Simulation summary

Task: estimate the r2SCAN meta-GGA result for LaNi2Ir (R-3m).
Answer: electronic density of states at the Fermi level N(EF) 0.34 per eV per atom

Q: What does r2SCAN+rVV10 give for K4Y3USe8 (R-3m)?
A: The principal EFG component Vzz at the Y site is 1.22 ×10²¹ V/m² and the EFG asymmetry parameter η at the Y site is 0.32.

Q: What does r2SCAN+U give for the (131) surface of Mg5NiO6 (C2/m) (ending in Mg5NiO6 over Mg5NiO6)?
A: The filled surface-state level above Ev is 0.24 eV, the unoccupied surface-state depth (Ec − Ess) is 0.79 eV and the mean of the two principal surface stresses (tension positive) is 3.5 N/m.

Q: What does r2SCAN meta-GGA give for Sr4Ag2In (R-3m, #166)?
A: The real dielectric function ε1(633 nm) is -8.3 and the imaginary part of the dielectric constant at a wavelength of 633 nm is 6.5.

Task: estimate the r2SCAN+SOC result for wurtzite-stannite Cu2CdGeS4 (Pmn21, #31) (remark: The undoped crystal's own electrons and holes change the coefficient by 10 μV/K or more up to 10¹⁹ per cm³ at 900 K, and the second set's often at heavier doping and lower temperature too. Those values hang on the gap, and on giving electrons and holes the same relaxation time. r2SCAN usually makes a gap too narrow. HSE06 gives these bands a gap of 1.67 eV).
Answer: thermopower S (undoped, T = 600 K) -520 μV/K and thermopower S (undoped, T = 900 K) -351 μV/K

Q: What does r2SCAN meta-GGA give for Sc2TaFe (P4mm)?
A: The interband ε2 at 3 eV is 13 and the interband ε2 at 5 eV is 9.7.

Q: What does r2SCAN meta-GGA give for BiZrO4 (P2/c)?
A: The ΔEf is -2.34 eV/atom.

Task: estimate the r2SCAN meta-GGA result for chalcopyrite LiInTe2 (I-42d, #122).
Answer: shear modulus G 12 GPa and Young's modulus (Y) 31 GPa

Task: estimate the r2SCAN+U result for MnWO3F2 (Cmcm, #63).
Answer: NN W–O separation 1.75 Å, NN Mn–O separation 2.05 Å and NN W–F separation 2.14 Å

Task: estimate the r2SCAN meta-GGA result for MgGaAl (Imma, #74).
Answer: density of states within about 0.2 eV of the Fermi energy 0.337 states/eV per atom, free-carrier plasma energy averaged over all directions 8.618 eV and direction-averaged ρλ 8.508 10⁻¹⁶ Ω m²

Q: What does HSE06 hybrid DFT give for C8H18N2O4 (P-1, #2)?
A: The calculated E_gap is 6.78 eV.

Q: What does r2SCAN+SOC give for holes in In2SnTe (I-42d, #122) (remark: The undoped crystal's own electrons and holes change the coefficient by 10 μV/K or more up to 10¹⁹ per cm³ at 300 K, up to 10¹⁹ at 600 K and up to 10²⁰ at 900 K, and the second set's often at heavier doping and lower temperature too. Those values, of which some even have their sign reversed, hang on the gap, and on giving electrons and holes the same relaxation time. r2SCAN usually makes a gap too narrow. HSE06 gives these bands a gap of 0.19 eV)?
A: The thermoelectric power at 900 K and a carrier density of 1e+18 cm⁻³ is -65 μV/K, the thermoelectric power at 900 K and a carrier density of 1e+19 cm⁻³ is 39 μV/K, the thermoelectric power at 900 K and a carrier density of 1e+20 cm⁻³ is 214 μV/K and the thermoelectric power at 900 K and a carrier density of 1e+21 cm⁻³ is 96 μV/K.

Task: estimate the r2SCAN meta-GGA result for a neutral As monovacancy (site 3 of 5) in ordered Ga0.125Al0.875As (Amm2, #38) (cell size N_atoms = 64).
Answer: avg. 1NN radial relaxation around the defect (+ outward, − inward) -0.233 Å and maximum atomic displacement in the host lattice 0.324 Å

Q: What does r2SCAN meta-GGA give for the Sc4Ge2O(100) surface (I4/mmm, #139) (slab thickness = 10.3 Å)?
A: The density of states within about 0.2 eV of the Fermi energy is 0.904 states/eV per atom.

Q: What does r2SCAN meta-GGA give for Ba3Au2Sn3 (Cmcm, #63)?
A: The ΔEf is -0.77 eV/atom.

Task: estimate the r2SCAN+rVV10 result for CsScGeS4 (P21/m).
Answer: absolute value of the nuclear quadrupole coupling constant of scandium 18.4 MHz, highest ν_NQR(Sc) 3.80 MHz, principal EFG component Vzz at the Ge site 3.56 ×10²¹ V/m², EFG asymmetry parameter η at the Ge site 0.51, absolute value of the nuclear quadrupole coupling constant of germanium 16.9 MHz and highest ν_NQR(Ge) 2.75 MHz

Task: estimate the r2SCAN+U result for CuCr(PO4)2 (P21/m, #11).
Answer: ΔEf -2.05 eV/atom

Task: estimate the r2SCAN+rVV10 result for the β-W(100)/orthorhombic nickel germanide (001) interface.
Answer: separation work 3.93 J/m^2, minimum distance across the interface d_min 2.49 Å and contact potential difference Φ(W) − Φ(NiGe) 0.643 eV

Q: What does PBEsol+D3(BJ) give for ordered Cd0.5Zn0.5Te (I-42d, #122)?
A: The ΔEf is -0.30 eV/atom.

Q: What does r2SCAN+rVV10 give for the tetragonal Rb2HgO2(001)/rock-salt nickel oxide (100) interface?
A: The separation work is 0.46 J/m^2, the minimum distance across the interface d_min is 2.43 Å and the potential step due to the interface dipole is -2.77 eV.

Task: estimate the mTASK result for La2Al2SeS3 (Pm) (remark: doubtful).
Answer: mh* (harmonic average over directions) 0.645 m0

Q: What does HSE06 hybrid DFT give for YCuS2 (R-3m, #166)?
A: The calculated minimum direct band gap is 3.63 eV and the calculated band gap with SOC is 2.90 eV.

Task: estimate the r2SCAN+rVV10 with HSE06 band edges result for P63/mmc Ta3AlC2(0001) on R-3m CaCN2(01-12) (remark: this method failed a lab check: a barrier's change between two metals on one substrate).
Answer: ΦBn 2.45 eV and ΦBp 2.40 eV

Task: estimate the r2SCAN+rVV10 result for YB (R-3m, #166) (remark: the magnetic order is undecided).
Answer: max. atomic moment 0.23 μB, Js 0.04 T and abs(P(EF)) 7 %

Q: What does r2SCAN meta-GGA give for Ag2ReF7 (C2/c, #15)?
A: The average spin moment per Re atom including induced moments is 2 μB.

Task: estimate the r2SCAN+rVV10 result for AgSe3I (Pmna, #53).
Answer: E above hull 0.0 meV/atom, cohesive energy of the solid 2.66 eV/atom, calculated density 5.50 g cm⁻³ and E_form (SOC) -0.112 eV/atom

Q: What does G0W0+BSE give for ScInAlN3 (P3m1) (+1% biaxial strain in the (0001) plane)?
A: The real part of the complex refractive index at 589 nm with excitonic effects is 2.869.

Q: What does r2SCAN+U+rVV10 give for W6PCl17 (C2, #5) (absolute temperature 300 K)?
A: The phononic part of the thermal conductivity is 0.75 W/m-K, the lattice contribution to thermal conductivity in the isotopically pure limit is 0.76 W/m-K, the lattice thermal conductivity including grain-boundary scattering (100 nm grains) is 0.58 W/m-K, the thermal diffusivity α (lattice only) is 0.47 mm²/s, the isochoric heat capacity per unit volume is 1.61 MJ/(m³ K) and the anharmonic phonon line width in % of frequency (heat-capacity-weighted average) is 2.0.

Task: estimate the r2SCAN with HSE06 band edges result for interstitial O in Sr2Bi2O7 (Imma).
Answer: number of unpaired electrons (q = +2) 0.00, number of unpaired electrons (q = +1) 1 and number of unpaired electrons (q = 0) 0.00

Task: estimate the r2SCAN meta-GGA result for Sr2Mg (I4/mmm, #139).
Answer: E above hull 29 meV/atom, cohesive energy of the solid 1.79 eV/atom and calculated density 2.54 g cm⁻³

Task: estimate the r2SCAN meta-GGA result for Ba2AcSbO6 (R-3).
Answer: VB1–VB2 splitting 0.00 eV

Task: estimate the r2SCAN meta-GGA result for YCu3Al2 (Cmmm).
Answer: shear modulus G 70.1 GPa, Young's modulus (Y) 174 GPa, Poisson's coefficient ν 0.25, calculated density 5.89 g cm⁻³, bulk modulus of elasticity 114 GPa and A^U 0.11